Simulation summary

Compound & System & Method & Remark & Metastable ε(-/2-) − E$_v$ [eV] \\
\hline
alpha-quartz silica & Li–Al defect pair ($\mathrm{Li_{i}}$–$\mathrm{Al_{Si}}$) & r2SCAN meta-GGA & some electrons of Al_Si–Li_i(-2) may be the host's own & 6.25 \\